Calculated properties

KMo2F7 [No. 225] (double counting: following, kelvin: 600) was studied in PBEsol+DMFT at 600 K, where its magnetic ions' share of the states at the poorer edge of the gap by DMFT, taken as 0 if there is no gap or a wide band sets it equals 89 %.
Within PBEsol+DMFT at 600 K, NaFeMoO5 [No. 15] (double counting: following, kelvin: 600) is found to have a magnetic ions' share of the states at the poorer edge of the gap by DMFT, taken as 0 if there is no gap or a wide band sets it of 2 %.
Within PBEsol+DMFT at 600 K, Mn7O8(AsO4) [No. 216] (double counting: following, kelvin: 600) is found to have a magnetic ions' share of the states at the poorer edge of the gap by DMFT, taken as 0 if there is no gap or a wide band sets it of 0.0 % and a mean lasting moment of the Mn atoms by DMFT of 4.2 μB.
Y2Co9Ni6Cu2 [No. 166] (j: 0.44, double counting: fixed, kelvin: 600) was studied in PBEsol+DMFT at 600 K with J = 0.44 eV and a fixed double counting, where its magnetic ions' share of the states at the poorer edge of the gap by DMFT, taken as 0 if there is no gap or a wide band sets it equals 0.0 %.
WCoP [Pnma] (double counting: fixed, kelvin: 600) was studied in PBEsol+DMFT at 600 K with a fixed double counting, where its magnetic ions' share of the states at the poorer edge of the gap by DMFT, taken as 0 if there is no gap or a wide band sets it equals 0.0 %.
Within PBEsol+DMFT at 600 K, Ba2CuO2Cl2 [No. 139] (double counting: following, kelvin: 600) is found to have a magnetic ions' share of the states at the poorer edge of the gap by DMFT, taken as 0 if there is no gap or a wide band sets it of 77 %.
Within PBEsol+DMFT at 600 K with a fixed double counting, Ti2CuSb3 [No. 115] (double counting: fixed, kelvin: 600) is found to have a magnetic ions' share of the states at the poorer edge of the gap by DMFT, taken as 0 if there is no gap or a wide band sets it of 0.0 %.
Within PBEsol+DMFT at 600 K with a fixed double counting, NiTiS3 [No. 12] (double counting: fixed, kelvin: 600) is found to have a magnetic ions' share of the states at the poorer edge of the gap by DMFT, taken as 0 if there is no gap or a wide band sets it of 0.0 %.
Li3CaMnN3 [No. 148] (double counting: following, kelvin: 600) was studied in PBEsol+DMFT at 600 K, where its magnetic ions' share of the states at the poorer edge of the gap by DMFT, taken as 0 if there is no gap or a wide band sets it equals 54 %.
Within PBEsol+DMFT at 600 K, Sr2MnWO6 [No. 14] is found to have a magnetic ions' share of the states at the poorer edge of the gap by DMFT, taken as 0 if there is no gap or a wide band sets it of 0.0 % and a mean lasting moment of the Mn atoms by DMFT of 4.8 μB.
Within PBEsol+DMFT at 600 K with a fixed double counting, Mn2RuSi [No. 216] is found to have a magnetic ions' share of the states at the poorer edge of the gap by DMFT, taken as 0 if there is no gap or a wide band sets it of 0.0 % and a mean lasting moment of the Mn atoms by DMFT of 1.9 μB.
Within PBEsol+DMFT at 1200 K with a fixed double counting, Co3Ni [No. 194] (double counting: fixed, kelvin: 1200) is found to have a magnetic ions' share of the states at the poorer edge of the gap by DMFT, taken as 0 if there is no gap or a wide band sets it of 0.0 %.
KCo2Se2 [No. 139] (double counting: fixed, kelvin: 600) was studied in PBEsol+DMFT at 600 K with a fixed double counting, where its magnetic ions' share of the states at the poorer edge of the gap by DMFT, taken as 0 if there is no gap or a wide band sets it equals 0.0 % and its mean lasting moment of the Co atoms by DMFT equals 1.7 μB.
Within PBEsol+DMFT at 600 K, PtCrO4 [No. 109] is found to have a magnetic ions' share of the states at the poorer edge of the gap by DMFT, taken as 0 if there is no gap or a wide band sets it of 0.0 %.
iron digermanide [No. 225] (double counting: fixed, kelvin: 600) was studied in PBEsol+DMFT at 600 K with a fixed double counting, where its magnetic ions' share of the states at the poorer edge of the gap by DMFT, taken as 0 if there is no gap or a wide band sets it equals 0.0 %.
Within PBEsol+DMFT at 600 K with a fixed double counting, GdFeC2 [Amm2] is found to have a magnetic ions' share of the states at the poorer edge of the gap by DMFT, taken as 0 if there is no gap or a wide band sets it of 0.0 %.
Within PBEsol+DMFT at 600 K with a fixed double counting, Zr2Mn3P [No. 194] (double counting: fixed, kelvin: 600) is found to have a magnetic ions' share of the states at the poorer edge of the gap by DMFT, taken as 0 if there is no gap or a wide band sets it of 0.0 %.
Fe3As [No. 221] (double counting: fixed, kelvin: 600) was studied in PBEsol+DMFT at 600 K with a fixed double counting, where its magnetic ions' share of the states at the poorer edge of the gap by DMFT, taken as 0 if there is no gap or a wide band sets it equals 0.0 %.
FeCoGaSi [No. 216] (double counting: fixed, kelvin: 600) was studied in PBEsol+DMFT at 600 K with a fixed double counting, where its magnetic ions' share of the states at the poorer edge of the gap by DMFT, taken as 0 if there is no gap or a wide band sets it equals 0.0 %.
Within PBEsol+DMFT at 600 K, chromium(II) oxide [No. 131] (double counting: following, kelvin: 600) is found to have a magnetic ions' share of the states at the poorer edge of the gap by DMFT, taken as 0 if there is no gap or a wide band sets it of 65 % and a mean lasting moment of the Cr atoms by DMFT of 3.8 μB.
MnTa2N4 [No. 227] (double counting: following, kelvin: 600) was studied in PBEsol+DMFT at 600 K, where its magnetic ions' share of the states at the poorer edge of the gap by DMFT, taken as 0 if there is no gap or a wide band sets it equals 4 %.
Within PBEsol+DMFT at 600 K, CrRh [P63/mmc] (kelvin: 600) is found to have a magnetic ions' share of the states at the poorer edge of the gap by DMFT, taken as 0 if there is no gap or a wide band sets it of 0.0 %.
Within PBEsol+DMFT at 600 K with a fixed double counting, Co2IrPd2 [No. 194] (double counting: fixed, kelvin: 600) is found to have a magnetic ions' share of the states at the poorer edge of the gap by DMFT, taken as 0 if there is no gap or a wide band sets it of 0.0 %.
pyrite-type MnTe2 [Pa-3] (double counting: following, kelvin: 600) was studied in PBEsol+DMFT at 600 K, where its magnetic ions' share of the states at the poorer edge of the gap by DMFT, taken as 0 if there is no gap or a wide band sets it equals 8 %.